First-principles data

O6 Sr1 V2 [C2/m] by r²SCAN+rVV10 → volume of the conventional unit cell 268.6 Å³, number of formula units Z 2, volume per atom 14.92 Å³
CuZn(OH)4 [Pm] by r²SCAN+rVV10 → volume of the conventional unit cell (10 atoms) 83.70 Å³
N4 Sc2 Se1 Si2 [R-3m] by r²SCAN+rVV10 → volume of the conventional unit cell (hexagonal axes) 324.5 Å³, number of atoms in the cell 27
Ca2 Sr1 Zn3 [P4/mmm] by r²SCAN+rVV10 → volume of the conventional unit cell 153.0 Å³, number of formula units Z 1